Formula & Space group & Functional & Remark & Result \\
\hline
cubic YMg(110)/trigonal Ge$_{2}$Sb$_{2}$Te$_{5}$(0001) & - & r2SCAN+rVV10 & this method failed a lab check: work of separation & work of separation 1.64 J/m² \\
Ag$_{2}$CO$_{3}$ (silver carbonate) & C2/c & r2SCAN+rVV10 & - & electrons per atom (filled shells, Ag 4d) 9.9; band centre from the valence band top (filled shells, Ag 4d) -2.83 eV; electrons per atom (filled shells, C 2p) 1.4; band centre from the valence band top (filled shells, C 2p) -7.60 eV; electrons per atom (filled shells, O 2p) 4.8; band centre from the valence band top (filled shells, O 2p) -4.88 eV \\
LaAgAu2Al2 & P-3m1 & r²SCAN & - & electrons per atom (filled shells, La 5d) 2.1; band centre from the Fermi level (filled shells, La 5d) -2.30 eV; electrons per atom (filled shells, La 4f) 0.2; band centre from the Fermi level (filled shells, La 4f) -2.05 eV; electrons per atom (filled shells, Ag 4d) 9.8; band centre from the Fermi level (filled shells, Ag 4d) -5.42 eV \\
AcNbO4 & I41/a & r2SCAN+rVV10 & - & volume 15.1 Å³/atom \\
Ba2BiRuO6 & Fm-3m & r²SCAN & - & mean spins with what they induce (Ru) 3 μB \\
TiScMnS$_{4}$ & Imma & r²SCAN & - & formation energy -1.67 eV/atom \\
Sn$_{2}$FeF$_{6}$ & P2$_{1}$/c & HSE06 & - & sizes of the largest moments within atomic spheres (Fe) 3.48 μB \\
Ga$_{2}$MgBa$_{2}$P$_{4}$ & C2/m & HSE06 + spin-orbit coupling & - & undoped Seebeck coefficient (best conducting, 600 K) -882 μV/K; undoped Seebeck coefficient (best conducting, 900 K) -615 μV/K; undoped Seebeck coefficient (second, 600 K) 643 μV/K; undoped Seebeck coefficient (second, 900 K) 514 μV/K; undoped Seebeck coefficient (third, 600 K) -332 μV/K; undoped Seebeck coefficient (third, 900 K) -208 μV/K \\
BiScO$_{3}$/SrHf$_{x}$Sn$_{1-x}$O$_{3}$ (x = 0.5) heterostructure, strained to BaSnO$_{3}$ (001) & - & a dielectric-dependent hybrid + spin-orbit coupling & - & hole barrier from the first layer into the second 1.172 eV; calculated first layer's gap 3.422 eV; calculated second layer's gap 6.476 eV \\
Ca6AgIn5 & P2/m & r²SCAN & - & interband ε2 (3 eV) 7.8; interband ε2 (5 eV) 4.6 \\
Zn$_{4}$Pd$_{5}$Sc & P4/mmm & HISS & - & calculated band gap 0.00 eV \\
Al3NiPt4 & I4/mmm & HSE06 & - & density of states within about 0.4 eV of the Fermi level 0.302 states/eV per atom; shear modulus (Hill average) 84.99 GPa; Young's modulus (Hill average) 225.7 GPa; highest zone-centre vibration of the computed cell 348.8 cm⁻¹; Poisson's ratio (Hill average) 0.328; longitudinal speed of sound in a polycrystal 4.901 km/s \\
K$_{2}$Si$_{2}$O$_{5}$ (potassium disilicate) & Cc & HSE06 & - & calculated least direct gap 6.08 eV \\
Cu2InGaO4 & P2/m & r²SCAN & - & volume 12.2 Å³/atom \\
Rb4SnSiSe6 & P1 & HSE06 & - & calculated least direct gap 2.79 eV; calculated band gap with spin-orbit coupling 2.77 eV; calculated least direct gap with spin-orbit coupling 2.78 eV \\
AgCo2Al3 & P4/mmm & HSE06 & - & formation energy -0.30 eV/atom \\